Computed values

1. InAl5Te3Se3 [Cm, monoclinic]: PET-OMAD-S+D3(BJ) (machine-learned potential) volume of the unit cell 632.2 Å³, number of formula units Z 2
2. NbAl5 [R32, rhombohedral]: r2SCAN meta-GGA unit cell volume (hexagonal axes, 18 atoms) 288.8 Å³, volume per atom 16.05 Å³
3. LiSbO2 [P4/nmm, tetragonal]: rev-vdW-DF2 conventional cell volume (8 atoms) 105.1 Å³
4. Zr4TiNb3Ge4 [I-42m, tetragonal]: MACE-MPA-0 (machine-learned potential) unit-cell volume (Z = 2) 447.4 Å³
5. cubic lead titanate [Pm-3m, cubic]: r2SCAN meta-GGA unit cell volume (5 atoms) 60.93 Å³, volume per atom 12.19 Å³
6. CaTi2SnO6 [P4/mmm, tetragonal]: MACE-MPA-0+D3(BJ) (machine-learned potential) cell volume V 118.1 Å³, number of atoms in the cell 10
7. ScAlO3 [P21/m]: rigid-ion Morse (force field) volume of the conventional unit cell (10 atoms) 116.2 Å³, volume per atom 11.62 Å³
8. Ta3Cd2 [I4/mmm, tetragonal]: DFT (PBEsol) cell volume V (Z = 2) 187.3 Å³, volume per atom 18.73 Å³